Calculated properties

With r²SCAN+D4, we obtain for trigonal Zr2CBr2 (space group P-3m1) a density of 5.79 g cm⁻³, an energy relative to competing phases of -98 meV atom⁻¹ and a DOS at the Fermi level of 0.22 per eV per atom.